## tetragonal MgFe₃Cr₈O₁₆ (P4̄m2)
r2SCAN+U results
one-dimensional r.m.s. amplitude of vibration of magnesium atoms at 298 K: 0.069 angstrom
one-dimensional r.m.s. amplitude of vibration of iron atoms at 298 K: 0.079 angstrom
one-dimensional r.m.s. amplitude of vibration of chromium atoms at 298 K: 0.058 angstrom
one-dimensional r.m.s. amplitude of vibration of oxygen atoms at 298 K: 0.068 angstrom

## tetragonal LaPaN₂Te (I4mm)
DFT-r2SCAN results
one-dimensional r.m.s. amplitude of vibration of lanthanum atoms at 298 K: 0.071 angstrom
one-dimensional r.m.s. amplitude of vibration of protactinium atoms at 298 K: 0.067 angstrom
one-dimensional r.m.s. amplitude of vibration of nitrogen atoms at 298 K: 0.080 angstrom
one-dimensional r.m.s. amplitude of vibration of tellurium atoms at 298 K: 0.100 angstrom

## OsSbS (P21/c)
DFT-r2SCAN results
one-dimensional r.m.s. amplitude of vibration of osmium atoms at 298 K: 0.049 angstrom
one-dimensional r.m.s. amplitude of vibration of antimony atoms at 298 K: 0.057 angstrom
one-dimensional r.m.s. amplitude of vibration of sulfur atoms at 298 K: 0.059 angstrom

## hexagonal AgCoS₂ (P6₃/mmc)
DFT-r2SCAN results
one-dimensional r.m.s. amplitude of vibration of silver atoms at 298 K: 0.154 angstrom
one-dimensional r.m.s. amplitude of vibration of cobalt atoms at 298 K: 0.065 angstrom
one-dimensional r.m.s. amplitude of vibration of sulfur atoms at 298 K: 0.072 angstrom

## triclinic C₄H₁₄F₂N₂O₁₀P₂U₂ (P1̄)
r2SCAN+rVV10 results
one-dimensional r.m.s. amplitude of vibration of nitrogen atoms at 298 K: 0.151 angstrom
one-dimensional r.m.s. amplitude of vibration of hydrogen atoms at 298 K: 0.207 angstrom
one-dimensional r.m.s. amplitude of vibration of uranium atoms at 298 K: 0.109 angstrom
one-dimensional r.m.s. amplitude of vibration of carbon atoms at 298 K: 0.150 angstrom
one-dimensional r.m.s. amplitude of vibration of phosphorus atoms at 298 K: 0.117 angstrom
one-dimensional r.m.s. amplitude of vibration of oxygen atoms at 298 K: 0.152 angstrom

## monoclinic LiLa(CN₂)₂ (P2₁/m)
DFT-r2SCAN results
one-dimensional r.m.s. amplitude of vibration of lithium atoms at 298 K: 0.120 angstrom
one-dimensional r.m.s. amplitude of vibration of lanthanum atoms at 298 K: 0.082 angstrom
one-dimensional r.m.s. amplitude of vibration of carbon atoms at 298 K: 0.092 angstrom
one-dimensional r.m.s. amplitude of vibration of nitrogen atoms at 298 K: 0.105 angstrom

## orthorhombic thallium fluoroberyllate (Pnma)
DFT-r2SCAN results
one-dimensional r.m.s. amplitude of vibration of thallium atoms at 298 K: 0.180 angstrom
one-dimensional r.m.s. amplitude of vibration of beryllium atoms at 298 K: 0.145 angstrom
one-dimensional r.m.s. amplitude of vibration of fluorine atoms at 298 K: 0.208 angstrom

## Ca2PtAlO6 (P21/c)
DFT-r2SCAN results
one-dimensional r.m.s. amplitude of vibration of calcium atoms at 298 K: 0.078 angstrom
one-dimensional r.m.s. amplitude of vibration of platinum atoms at 298 K: 0.048 angstrom
one-dimensional r.m.s. amplitude of vibration of aluminum atoms at 298 K: 0.061 angstrom
one-dimensional r.m.s. amplitude of vibration of oxygen atoms at 298 K: 0.075 angstrom

## BaCa3Se4 (P63/mmc)
r2SCAN+rVV10 results
one-dimensional r.m.s. amplitude of vibration of barium atoms at 298 K: 0.095 angstrom
one-dimensional r.m.s. amplitude of vibration of calcium atoms at 298 K: 0.097 angstrom
one-dimensional r.m.s. amplitude of vibration of selenium atoms at 298 K: 0.093 angstrom

## orthorhombic La₂CuTiS₅ (Cmc2₁)
DFT-r2SCAN results
one-dimensional r.m.s. amplitude of vibration of lanthanum atoms at 298 K: 0.084 angstrom
one-dimensional r.m.s. amplitude of vibration of copper atoms at 298 K: 0.106 angstrom
one-dimensional r.m.s. amplitude of vibration of titanium atoms at 298 K: 0.085 angstrom
one-dimensional r.m.s. amplitude of vibration of sulfur atoms at 298 K: 0.085 angstrom

## rock-salt GaTe (Fm-3m)
DFT-r2SCAN results
one-dimensional r.m.s. amplitude of vibration of gallium atoms at 298 K: 0.130 angstrom
one-dimensional r.m.s. amplitude of vibration of tellurium atoms at 298 K: 0.108 angstrom

## monoclinic praseodymium aluminum borate
DFT-r2SCAN results
one-dimensional r.m.s. amplitude of vibration of praseodymium atoms at 298 K: 0.070 angstrom
one-dimensional r.m.s. amplitude of vibration of aluminum atoms at 298 K: 0.060 angstrom
one-dimensional r.m.s. amplitude of vibration of boron atoms at 298 K: 0.064 angstrom
one-dimensional r.m.s. amplitude of vibration of oxygen atoms at 298 K: 0.072 angstrom

## orthorhombic GaAl₄Sb₅ (Imm2)
r2SCAN+rVV10 results
one-dimensional r.m.s. amplitude of vibration of gallium atoms at 298 K: 0.107 angstrom
one-dimensional r.m.s. amplitude of vibration of aluminum atoms at 298 K: 0.105 angstrom
one-dimensional r.m.s. amplitude of vibration of antimony atoms at 298 K: 0.098 angstrom

## monoclinic Sr₃Si₂P₄ (C2/c)
r2SCAN+rVV10 results
one-dimensional r.m.s. amplitude of vibration of strontium atoms at 298 K: 0.099 angstrom
one-dimensional r.m.s. amplitude of vibration of silicon atoms at 298 K: 0.084 angstrom
one-dimensional r.m.s. amplitude of vibration of phosphorus atoms at 298 K: 0.090 angstrom

## tetragonal MgHgSe₂ (P4̄m2)
r2SCAN+rVV10 results
one-dimensional r.m.s. amplitude of vibration of magnesium atoms at 298 K: 0.145 angstrom
one-dimensional r.m.s. amplitude of vibration of mercury atoms at 298 K: 0.195 angstrom
one-dimensional r.m.s. amplitude of vibration of selenium atoms at 298 K: 0.144 angstrom

## BaZnV2O7 (P21/c)
DFT-r2SCAN results
one-dimensional r.m.s. amplitude of vibration of barium atoms at 298 K: 0.118 angstrom
one-dimensional r.m.s. amplitude of vibration of zinc atoms at 298 K: 0.112 angstrom
one-dimensional r.m.s. amplitude of vibration of vanadium atoms at 298 K: 0.097 angstrom
one-dimensional r.m.s. amplitude of vibration of oxygen atoms at 298 K: 0.127 angstrom